Compound	Symmetry	Functional	Principal component of the electric field gradient at the barium site [×10²¹ V/m²]	ηQ(Ba)	Magnitude of e²qQ/h at the Ba site [MHz]	Highest-frequency Ba NQR line [MHz]	Principal component of the electric field gradient at the lanthanum site [×10²¹ V/m²]	ηQ(La)
BaLaIrO6	P312	r2SCAN	-4.99	0.00	28.5	14.2	12.9	0.00